First-principles data

NaCrGe2O6 (C2/c) | r2SCAN+U | Ge–O nearest-neighbor distance: 1.72 angstrom | Cr–O nearest-neighbor distance: 1.96 angstrom | Na–O nearest-neighbor distance: 2.41 angstrom
monoclinic BiVO4(010)/TlF(100) junction | r2SCAN+rVV10 | work of interfacial separation: 0.375 J/m² | shortest interatomic distance across the interface: 3.14 angstrom | dipole-induced potential shift at the interface: 0.615 eV
Ba3W2O9 (R-3m, No. 166), p-type conduction | r2SCAN + SOC | Seebeck coefficient at 300 K and a carrier concentration of 1e+18 cm⁻³: 782 uV/K | Seebeck coefficient at 300 K and a carrier concentration of 1e+19 cm⁻³: 584 uV/K | Seebeck coefficient at 300 K and a carrier concentration of 1e+20 cm⁻³: 386 uV/K | Seebeck coefficient at 300 K and a carrier concentration of 1e+21 cm⁻³: 190 uV/K
ordered K0.5Na0.5PbBr3 (R3, No. 146) | r2SCAN+rVV10 shifted to the HSE06 gap | direct optical absorption onset E_onset at 1 μm⁻¹: 3.54 eV | calculated absorption onset relative to the band gap: 0.05 eV | direct optical absorption onset E_onset at 10 μm⁻¹: 3.91 eV | absorption coefficient at 589 nm from direct transitions: 0.00 per μm | ideal solar cell efficiency η (thickness L = 0.5 μm, direct absorption): 1.0 %
HfSi on Si(111) | r2SCAN with HSE06 band edges | electron barrier height: 0.187 eV | hole barrier height: 0.932 eV [observed: HfSi on Si: Schottky barrier for electrons 0.53 eV (n-type)]
FeMo2O4 (I4_1/amd, No. 141) | r2SCAN+U (remark: the magnetic order is undecided) | site magnetic moment (max.): 3.37 μ_B | magnetization: 0.00 T
(H3O)2KV3(HF)6F18 (R-3, No. 148) | r²SCAN | r2SCAN high-frequency relative permittivity: 1.86
ordered Mg0.5Zn0.5InF3 (Fm-3m, No. 225) | vdW-DF2 | cell volume per atom: 15 Å3/atom
Ni2PtZn (I-4m2, No. 119) | r²SCAN | total DOS at the Fermi energy calculated with SOC: 0.69 per eV per atom | cohesive energy Ec including the spin-orbit interaction: 4.19 eV atom⁻¹
Pd5AuSe8 (F-43m, No. 216) | r²SCAN | small-sphere absorption in water over the 400–700 nm range: 19 μm²/μm³ | small-sphere absorption in water over the 700–1350 nm range: 5.3 μm²/μm³
GeSi (P21) | r2SCAN shifted to the HSE06 gap | calculated absorption onset relative to the band gap: 1.32 eV | direct optical absorption onset E_onset at 10 μm⁻¹: 2.61 eV | absorption coefficient at 589 nm from direct transitions: 0.25 per μm | ideal solar cell efficiency η (thickness L = 0.5 μm, direct absorption): 6.9 %
Ca2Fe12P7 (Pm, No. 6) | r²SCAN | Fe–P nearest-neighbor distance: 2.20 angstrom | Ca–P nearest-neighbor distance: 2.80 angstrom
C16H12N2O8 (P-1, No. 2), F atom occupying an O lattice site, 2i site, fractional coordinates 0.31, 0.17, 0.72, in equilibrium with the competing phases the host would decompose into | r2SCAN+rVV10 with HSE06 band edges | charge-state +1 formation energy (EF at the VB maximum): 0.25 eV | charge-state 0 formation energy (EF at the VB maximum): 1.10 eV | charge-state -1 formation energy (EF at the VB maximum): 3.92 eV
La2AlInO6 (P21/c) | MACE-MPA-0+D3(BJ) (machine-learned potential) | lowest Γ-point phonon frequency excluding acoustic modes (imaginary reported as negative): 91.01 cm^-1
BaGeTeO6 (P-6c2, No. 188), K atom occupying a Ba lattice site | r2SCAN with HSE06 band edges | photoluminescence linewidth at 300 K for recombination of a conduction-band electron with the defect in charge state 0: 0.71 eV
CuZrNS (R-3m, No. 166) | r²SCAN | shear elastic modulus: 60.9 GPa | modulus of elasticity: 160 GPa | Poisson ratio (ν): 0.32 | density ρ: 5.85 g/cc | bulk modulus: 146 GPa | universal anisotropy factor AU: 0.23
BiSO (I4/mmm) | BEEF-vdW | electron effective mass: 0.33 m₀
B-phase vanadium(IV) oxide | r2SCANh | calculated smallest direct gap: 0.86 eV | density ρ: 4.08 g/cc | signed distance to the hull of all other phases (positive above): 7 meV per atom [observed: density 4.05 g/cm³ (VO2(B))]
Rh2Co, (0001) film, about 13 Å thick ({111} on the underlying cubic axes), with Ag for the outermost Rh | r²SCAN | calculated bandgap: 0.0 eV
LiH2At (Cmcm) | r2SCAN + SOC | spin splitting of the valence band: 0.00 meV | α (VB spin splitting): 0.00 eV Å | spin splitting of the conduction band: 0.00 meV | spin-splitting parameter α of the conduction band: 0.00 eV Å
Y2PdSn6 (Cmmm, No. 65) | r²SCAN (remark: metallic, and in good metals electrons carry most of the heat) | Pugh's ratio B/G: 1.75 | vl: 4.05 km/s | transverse sound velocity: 2.31 km/s | vm: 2.56 km/s | TD: 261 K | theoretical minimum κL: 0.56 W/(m K)
gamma-indium sesquiselenide (P6_1, No. 169), temperature: 300 K | r2SCAN+rVV10 | lattice thermal conductivity: 1.3 W/(m K) | phonon thermal conductivity of the isotopically pure crystal: 1.3 W/(m K) | κ_lat (grain size 100 nm): 0.76 W/(m K) | phonon thermal diffusivity: 0.93 mm²/s | isochoric heat capacity per unit volume: 1.38 MJ/(m³ K) | anharmonic linewidth/frequency (heat-capacity-weighted, %): 3.0 [observed: In2Se3 (α1, hexagonal): thermal conductivity 1.05 W/(m K) (300 K, lattice part)]
Li3Ce2PuS6 (C2/m, No. 12) | r²SCAN | magnetization: 0.31 T
R-3c AlF3(01-12) on Im-3m Ta(110) | r2SCAN+rVV10 (remark: this method missed its lab check) | bulk-crystal DC dielectric constant of the film material in the thickness direction: 4.84 | electronic contribution to the film material's bulk dielectric constant along the normal: 1.98
In6S7(001) covered by AgScSe2(10-12) | r2SCAN+rVV10 with HSE06 band edges | ΔEv (film relative to the substrate): 0.425 eV | ΔEc (film relative to the substrate): 1.07 eV
Fe2ZrO5 (Cmcm) | r2SCAN+U | electron DOS mass mde: 35 m₀ | 300 K effective density of conduction-band states NC: 5.2e+21 cm⁻³ | energy distance to the next-lowest conduction band with the same spin orientation: 0.00 eV | effective mass (holes): 5.8 m₀ | mh* (DOS): 6.5 m₀ | 300 K effective density of valence-band states NV: 4.2e+20 cm⁻³
Zn2Sb2S5 (Pba2, No. 32) | r2SCAN+rVV10 | cell volume per atom: 24 Å3/atom
Cs2RbEuF6 (P2_1/c, No. 14) | r²SCAN | occupation n_5p per Cs atom: 5.9 | normalized first moment of the occupied Cs 5p projected density of states about the VBM: -6.44 eV | occupation n_4p per Rb atom: 6.0 | normalized first moment of the occupied Rb 4p projected density of states about the VBM: -8.46 eV | occupation n_5d per Eu atom: 1.0 | normalized first moment of the occupied Eu 5d projected density of states about the VBM: -3.07 eV
CePd2Al8 (C2/m, No. 12) | r²SCAN | intraband plasma frequency: 3.40 eV | r.m.s. Fermi speed: 6.28 ×10⁵ m/s | ρ0λ product: 28.5 ×10⁻¹⁶ Ω m² | smallest intraband plasma frequency: 2.99 eV | largest principal value of ωp: 3.77 eV | ρ0λ along the best axis: 24.0 ×10⁻¹⁶ Ω m²
KB5O6(OH)4·2H2O (Aea2) | r2SCAN+rVV10 | H–O nearest-neighbor distance: 0.98 angstrom | B–O nearest-neighbor distance: 1.36 angstrom | K–O nearest-neighbor distance: 2.75 angstrom
TiAl3-type VPd3 | PBEsol+DMFT | maximum dynamically screened moment of a d shell in the paramagnetic state: 1.063 μ_B | max. d-shell μ_inst: 2.211 μ_B | effective mass enhancement: 1.817
BaSr2As2 (P-3m1), at 600 K | r2SCAN+rVV10 | lattice thermal conductivity: 1.1 W/(m K) | phonon thermal conductivity of the isotopically pure crystal: 1.1 W/(m K) | κ_lat (grain size 100 nm): 0.91 W/(m K) | phonon thermal diffusivity: 0.95 mm²/s | isochoric heat capacity per unit volume: 1.15 MJ/(m³ K) | anharmonic linewidth/frequency (heat-capacity-weighted, %): 5.6